VW4 in I4/m; DFT (r2SCAN); volume of the conventional unit cell 153.5 Å³; number of atoms in the cell 10; volume per atom 15.35 Å³